DFT results

SevenNet-0 (machine-learned potential) run on Cs2Mn3Se4 in Ibam, neutral Mn interstitial, 36-atom cell, from the pure elements (remark: not the ground state) finished: defect formation enthalpy ΔHf = 0.92 eV
DFT-PBEsol run on Ga4GeSr2Zn3 in P-4m2, tetragonal, neutral antisite germanium on the zinc sublattice (4-fold site), 30 atoms per supercell, pure elements as reference finished: defect formation enthalpy ΔHf = -0.11 eV
DFT-HSE06 run on F7Na2NiV in Imma, orthorhombic, neutral vanadium vacancy, 44 atoms per supercell, pure elements as reference (remark: not the ground state; doubtful: two programs disagree under PBEsol) finished: defect formation enthalpy ΔHf = 10.87 eV
DFT-PBEsol run on Co2CrZn2 in I4/mmm, tetragonal, neutral zinc vacancy, 25 atoms per supercell, pure elements as reference finished: defect formation enthalpy ΔHf = 1.34 eV
DFT-PBEsol run on TaVW4 in P4/mmm, tetragonal, neutral tungsten vacancy (next to 4 Ta, 1 V and 9 W), 24 atoms per supercell, pure elements as reference finished: defect formation enthalpy ΔHf = 3.95 eV
DFT-r2SCAN run on orthorhombic La2O7Ti2 in Cmc21, orthorhombic, neutral oxygen vacancy, Wyckoff position 4a at (0, 0.38, 0.81), O-rich limit finished: defect formation enthalpy ΔHf = 5.65 eV
vdW-DF2 run on Cu2GeP2SiZr2 in P-4m2, tetragonal, neutral zirconium interstitial, 32 atoms per supercell, pure elements as reference (remark: doubtful: it includes the strain energy of another functional's geometry) finished: defect formation enthalpy ΔHf = 6.65 eV
SevenNet-0 (machine-learned potential) run on C5NbSi2Ti2 in P3m1, trigonal, neutral carbon vacancy (next to 3 Nb and 1 Si), 30 atoms per supercell, pure elements as reference finished: defect formation enthalpy ΔHf = 0.99 eV